Calculated properties

r2SCAN+rVV10 and r2SCAN predicts that Au6K4S5 [P-62c, No. 190] has a mean longitudinal optical phonon energy of 18 meV.
r2SCAN meta-GGA predicts that Ag2CuO4P [P1, No. 1] has a mean longitudinal optical phonon energy of 34 meV.
r2SCAN+rVV10 and r2SCAN gives SSe3W2 [P-6m2, No. 187] a mean longitudinal optical phonon energy of 32 meV.